DFT results

- LaSbTe<sub>3</sub> (Pnma): rev-vdW-DF2 conventional cell volume 638.4 Å³, number of atoms in the cell 20, volume per atom 31.92 Å³
- CsKFCl (P4/mmm): DFT (PBEsol) conventional cell volume (Z = 1) 127.7 Å³, volume per atom 31.92 Å³